Computed values

| Compound | Symmetry | Method | Remark | Result |
|---|---|---|---|---|
| GaPSe4 | I-4, #82 | PET-OMat-S (machine-learned potential) | - | volume of the conventional unit cell 338.5 Å³; number of formula units Z 2; volume per atom 28.21 Å³ |
| SnGeO4 | I41/a, #88 | SevenNet-0+D3(BJ) (machine-learned potential) | - | volume of the conventional unit cell 255.3 Å³; number of formula units Z 4 |
| Fe4S3 | P-1, #2 | r²SCAN+rVV10 | - | volume of the conventional unit cell (14 atoms) 242.1 Å³ |
| SnWS4 | P1 | r²SCAN+rVV10 | - | volume of the conventional unit cell 125.8 Å³; number of atoms in the cell 6; volume per atom 20.96 Å³ |
| Zr4C2TeSe | P-6m2 | SevenNet-l3i5 (machine-learned potential) | - | volume of the conventional unit cell 140.4 Å³; number of formula units Z 1 |
| Sc2SnSe | R-3m | DFT-PBEsol | - | volume of the conventional unit cell (hexagonal axes, Z = 3) 259.4 Å³ |
| CsTlSnF6 | P312 | DFT-HSE06 | - | volume of the conventional unit cell (Z = 1) 217.8 Å³ |
| RuIn3 | P42/mnm, #136 | DFT-r2SCAN | - | volume of the conventional unit cell (Z = 4) 360.0 Å³ |
| Ru2CuNi | P4mm, #99 | MS1 | - | volume of the conventional unit cell (4 atoms) 49.01 Å³ |
| NaYSe2 | R-3m, #166 | r²SCAN+rVV10 | - | volume of the conventional unit cell (hexagonal axes) 301.8 Å³; number of formula units Z 3; volume per atom 25.15 Å³ |
| SrPtZnAl2 | I4mm, #107 | DFT-PBEsol | - | volume of the conventional unit cell (10 atoms) 198.9 Å³ |
| Rh2ZrS5 | C2/c, #15 | r²SCAN+rVV10 | - | volume of the conventional unit cell 589.8 Å³; number of atoms in the cell 32 |
| Hg3ZnSe2Te2 | R3m | MACE-MPA-0 (machine-learned potential) | - | volume of the conventional unit cell (hexagonal axes) 772.4 Å³; number of formula units Z 3 |
| YbGa5 | I4/mmm, #139 | DFT-r2SCAN | - | volume of the conventional unit cell 464.4 Å³; number of formula units Z 4; volume per atom 19.35 Å³ |
| Zn2SnO4 | I-42m, #121 | DFT-PBEsol | - | volume of the conventional unit cell 199.0 Å³; number of formula units Z 2; volume per atom 14.21 Å³ |
| LaSb | P4/mmm, #123 | SCAN | - | volume of the conventional unit cell (2 atoms) 60.00 Å³ |
| defect chalcopyrite CdGa2S4 | I-4 | PBE+D3 | - | volume of the conventional unit cell 312.2 Å³; number of atoms in the cell 14 |
| antiperovskite Ca3PbO | - | PBE+D3(BJ) | - | volume of the conventional unit cell (5 atoms) 111.0 Å³; volume per atom 22.20 Å³ |
| VN | I4/mmm, #139 | DFT-PBEsol | doubtful: the cell isn't fully relaxed | volume of the conventional unit cell (4 atoms) 33.86 Å³; volume per atom 8.465 Å³ |
| Mn6Ir2N | P4/mmm, #123 | DFT-PBE | - | volume of the conventional unit cell (9 atoms) 106.9 Å³ |
| TaTi3CN3 | P4mm | DFT-PBEsol | - | volume of the conventional unit cell 78.16 Å³; number of atoms in the cell 8 |
| Li2InO2F | Pmmn, #59 | DFT-r2SCAN | - | volume of the conventional unit cell (Z = 2) 122.5 Å³ |
| Cu2FeSnS4 | Fmm2, #42 | DFT-PBE | - | volume of the conventional unit cell 641.8 Å³; number of atoms in the cell 32 |
| Cs4PtS | P4/mmm, #123 | DFT-r2SCAN | - | volume of the conventional unit cell (Z = 1) 269.6 Å³ |
| Pt2Pd2Ag | C2/m, #12 | GAM | - | volume of the conventional unit cell 164.2 Å³; number of formula units Z 2 |
| BaIn6AlGa | P4mm, #99 | MACE-MPA-0 (machine-learned potential) | doubtful: it relaxed to a cell whose proportions differ from the given one's by over 8% | volume of the conventional unit cell (Z = 1) 245.7 Å³ |
| KRb5F6 | C2/m, #12 | PET-MAD-S 1.6+D3(BJ) (machine-learned potential) | - | volume of the conventional unit cell 511.1 Å³; number of formula units Z 2 |
| pyrite-type PdSe2 | - | DFT-HSE06 | - | volume of the conventional unit cell 239.3 Å³; number of atoms in the cell 12; volume per atom 19.94 Å³ |
| HfSi2GeSe8 | Cmm2, #35 | DFT-HSE06 | - | volume of the conventional unit cell (24 atoms) 550.3 Å³; volume per atom 22.93 Å³ |
| NdPdTl | P-62m | DFT-r2SCAN | - | volume of the conventional unit cell 212.0 Å³; number of atoms in the cell 9 |
| CoPtAgAl3 | I4/mmm, #139 | PET-OMat-S (machine-learned potential) | - | volume of the conventional unit cell 346.9 Å³; number of formula units Z 4; volume per atom 14.45 Å³ |
| TaNbGe2As6 | Cm | r²SCAN+rVV10 | - | volume of the conventional unit cell 406.8 Å³; number of atoms in the cell 20 |